BiTeI (space group P3m1, trigonal); r2SCAN+rVV10; density 6.68 g/cc; formation energy ΔEcp relative to the most competing phases -33 meV per atom; crystal binding energy relative to isolated atoms 2.58 eV per atom; vs expt.: density = 6.91 g/cm³ (experimental density)